DFT results

tetragonal BaRh2Si2 in I4/mmm; PET-OMAD, quasi-harmonic to first order, on a structure that the potential relaxed and DFT didn't; mean linear thermal expansion at 300 K by a learned potential 15.0 10⁻⁶/K; mean linear thermal expansion from 300 to 1000 K by a learned potential 15.6 10⁻⁶/K; mean Grüneisen parameter at 300 K by a learned potential 1.54; thermal pressure coefficient at 300 K by a learned potential 2.90 MPa/K; thermal expansion along a at 300 K by a learned potential 14.1 10⁻⁶/K; thermal expansion along b at 300 K by a learned potential 14.1 10⁻⁶/K
hexagonal CaHgSi in P-62m; PET-OMAD, quasi-harmonic to first order (on a structure that the potential relaxed and DFT didn't); mean linear thermal expansion at 300 K by a learned potential 19.3 10⁻⁶/K; mean Grüneisen parameter at 300 K by a learned potential 1.79; thermal expansion along a at 300 K by a learned potential 18.7 10⁻⁶/K; thermal expansion along b at 300 K by a learned potential 18.7 10⁻⁶/K; thermal expansion along c at 300 K by a learned potential 20.4 10⁻⁶/K
hexagonal PrPdCdZn3 in P-6m2; a learned potential, quasi-harmonic to first order, on a structure that the potential relaxed and DFT didn't; mean linear thermal expansion at 300 K by a learned potential 16.5 10⁻⁶/K; mean Grüneisen parameter at 300 K by a learned potential 2.05; thermal pressure coefficient at 300 K by a learned potential 4.40 MPa/K; thermal expansion along a at 300 K by a learned potential 19.5 10⁻⁶/K; thermal expansion along b at 300 K by a learned potential 19.5 10⁻⁶/K; thermal expansion along c at 300 K by a learned potential 10.5 10⁻⁶/K
tetragonal ZrFe4As2 in P4_2/mnm; a learned potential, quasi-harmonic to first order, on a structure that the potential relaxed and DFT didn't; mean linear thermal expansion at 300 K by a learned potential 13.4 10⁻⁶/K; mean linear thermal expansion from 300 to 1000 K by a learned potential 14.1 10⁻⁶/K; mean Grüneisen parameter at 300 K by a learned potential 1.99; thermal pressure coefficient at 300 K by a learned potential 5.57 MPa/K; thermal expansion along a at 300 K by a learned potential 17.7 10⁻⁶/K; thermal expansion along b at 300 K by a learned potential 17.7 10⁻⁶/K